Computed values

Task: estimate the r²SCAN result for YSc2Au [No. 63].
Answer: DOS at the Fermi level 0.85 per eV per atom

Task: estimate the r²SCAN result for Nb5Al3 [No. 140].
Answer: DOS at the Fermi level 0.55 per eV per atom